Within r2SCAN+rVV10, TlAgIn2Cl8 (No. 148) is found to have a ⟨q$_{Bader}$⟩(Tl) of 0.82 e, a ⟨q$_{Bader}$⟩(Ag) of 0.65 e, a ⟨q$_{Bader}$⟩(In) of 1.66 e and a ⟨q$_{Bader}$⟩(Cl) of -0.60 e.
Within r2SCAN+D3(BJ), a 2D slab of NbZr$_{2}$Se$_{6}$ (C2/m) (1 layer) is found to have a cleavage energy E$_{cl}$ of 0.36 J/m^2.
MgLi$_{2}$Se$_{2}$ (R3m) was studied in r2SCAN+rVV10, where its ρ$_{calc}$ equals 3.32 g/cm^3, its ΔE vs. competing phases equals 47 meV per atom and its cohesion energy equals 3.49 eV per atom.
Within HSEsol, α-TeVO$_{4}$ (+1.5% biaxial strain in the (100) plane, other dimensions held) is found to have a magnetic moment of 0.17 Bohr magnetons per atom.
Within HSE12s, Au$_{3}$Pt$_{2}$Ba (Cmmm) is found to have a V/N of 21.0 Å³/atom.
Rh$_{7}$Sc$_{4}$Ge$_{6}$ (Im-3m) was studied in r2SCAN, where its electron-phonon resistivity at 300 K equals 42.0 μΩ·cm.
NpSc$_{2}$K$_{2}$S$_{6}$ (C2/m) was studied in HSE06, where its theoretical direct band gap equals 2.99 eV.
Au$_{8}$FeMnSc$_{2}$ (I4/mmm) was studied in PBEsol+SOC (remark: doubtful: it includes the strain energy of another functional's geometry), where its energy relative to the composition-weighted average of ScMnAu$_{4}$ and ScFeAu$_{4}$ in their P4/mmm forms equals 0.965 meV per atom.
palladium dioxide (PdO$_{2}$) (P4$_{2}$/mnm) was studied in r2SCAN, where its formation energy from the elements equals -0.40 eV per atom.
Within DD-RSH-CAM, V$_{Te}$ in PrNaTe$_{2}$ (Fd-3m) (remark: further charges may be stable; 4f levels left out) is found to have a (+/2+) double donor level above the valence band of 1.58 eV and a (+/2+) double donor level below the conduction band of 0.28 eV.
CuPrGe$_{2}$ (Cmcm) was studied in r2SCAN, where its volume-normalised absorption cross-section of a small spherical particle in water over 400–700 nm equals 15 μm²/μm³ and its volume-normalised absorption cross-section of a small spherical particle in water over 700–1350 nm equals 4.2 μm²/μm³.
Within r2SCAN+rVV10, La4As2TeSe (P2/m) is found to have a N_5d(E$_{F}$) of La in states/(eV·La atom) of 0.62, a N_4f(E$_{F}$) of La in states/(eV·La atom) of 0.10, a N_4s(E$_{F}$) of As in states/(eV·As atom) of 0.002, a N_4p(E$_{F}$) of As in states/(eV·As atom) of 0.063, a N_5s(E$_{F}$) of Te in states/(eV·Te atom) of 0.002 and a N_5p(E$_{F}$) of Te in states/(eV·Te atom) of 0.069.
Ru$_{2}$TiSc(001) surface (P4/mmm) was studied in PBEsol, where its vacuum work function equals 2.79 eV.
Within r2SCAN+D3(BJ), HfZrTiTe3S3 (P1) is found to have a formation energy from the elements of -1.35 eV per atom.
Within HSE06, FeCs$_{4}$O$_{3}$ (P-1) is found to have a theoretical max. energy gap near E$_{F}$ of 2.007 eV, a theoretical HOMO-LUMO energy gap ΔE$_{HL}$ of 2.007 eV and a highest spin moment of any atom of 3.556 μ_B.
Within Stillinger-Weber (force field), Hg3Zn4Te7 (R3m) (-3% biaxial strain in the (0001) plane) is found to have a total energy per atom referenced to zero strain of 13.79 meV per atom and a mean in-plane normal stress in the tension-positive convention of -2.297 GPa.
A neutral Zn vacancy in chalcopyrite ZnGeAs2 (I-42d) (Zn-rich) was studied in r2SCAN, where its defect formation energy (no ionic relaxation) equals 2.72 eV and its variation of the total magnetic moment equals 0.0 μ_B.
Within r2SCAN+rVV10, CrSeI (I4$_{1}$md) is found to have a formation energy from the elements of -0.71 eV per atom.
Within r2SCAN+rVV10, BaLiAs (P-6m2) (at 300 K) is found to have a median heat-carrier MFP of 20 nm, a median speed of heat-carrying phonons of 2.0 km/s and a median τ$_{ph}$ (heat carriers) of 10 ps.
Hg$_{In}$ in InSc$_{2}$N$_{3}$ (P2/m) (1 in 4) was studied in optB88-vdW (remark: doubtful: it includes the strain energy of another functional's geometry), where its energy of substitution equals 3.11 eV.
Within r2SCAN, rock-salt NbC (Fm-3m) (at 600 K) is found to have a frequency below which phonons contribute 50% of κ$_{L}$ of 157 cm⁻¹ and a frequency below which phonons contribute 90% of κ$_{L}$ of 209 cm⁻¹.
Within r2SCAN, SnFe$_{4}$Hf (F-43m) is found to have an unscreened free-carrier plasma energy ħω_p of 2.44 eV, a lowest plasmon excitation energy of 17.70 eV, a plasmonic figure of merit −ε′/ε″ at 633 nm of 0.05, a solar-weighted absorptance of an optically thick sample of 42 %, a luminous transmittance T$_{lum}$ for a 10 nm thin film of 19 % and an average imaginary part of the interband relative permittivity (800–2500 nm) of 40.
Within r2SCAN, gamma-sodium metaaluminate is found to have an electron Fröhlich parameter α$_{e}$ of 2.40, an electron polaron binding energy E$_{p}$ of 158 meV, a conduction-band polaron mass of 0.71 mₑ, a hole Fröhlich coupling constant of 6.15 and an average energy of the polar longitudinal-optic modes of 64 meV.
Within HSE06, CuGd$_{2}$CsS$_{4}$ (Cmcm) is found to have a theoretical electronic band gap of 1.93 eV.
Within r2SCAN, VBa$_{2}$O$_{4}$(001) surface (I4/mmm) (6.6 Å film) is found to have a surface formation energy of 0.37 J/m^2.
Within r2SCAN+rVV10 with HSE06 band edges, H$_{i}$ in Ca$_{5}$BaTe$_{6}$ (C2/m) (in the growth that favours it most) is found to have a defect formation energy at mid-gap of 1.99 eV.
Within r2SCAN, Sn$_{3}$Zr$_{5}$O (P6$_{3}$/mcm) is found to have a bandgap calculated with spin–orbit coupling (SOC) of 0.00 eV.
Pd$_{2}$Nb$_{3}$TaSi$_{4}$ (Cm) was studied in GAM (remark: doubtful: it includes the strain energy of another functional's geometry), where its formation energy from the elements equals -0.97 eV per atom.
Mn$_{2}$Na$_{14}$O$_{9}$(10-10) surface (P-3) (outermost layer Na, subsurface NaO, from the bulk band edges) was studied in HSE06, where its surface EA equals 1.27 eV.
Fe$_{3}$Ca$_{3}$N$_{5}$ (P-1) was studied in r2SCAN, where its elastic stiffness constant C$_{45}$ equals 2.1 GPa, its elastic stiffness constant C$_{46}$ equals -16.7 GPa and its elastic stiffness constant C$_{56}$ equals -4.2 GPa.
Within r2SCAN+rVV10, MgInCl3 (Pnma) is found to have a ΔE$_{hull}$ of 0.0 meV per atom, a cohesion energy of 3.42 eV per atom and a ρ$_{calc}$ of 3.37 g/cm^3.
Within LDA, AuH4WNS4 (I-4) is found to have a wavenumber of the lowest-lying optical phonon at the Brillouin zone centre (negative if imaginary) of -187.8 cm⁻¹.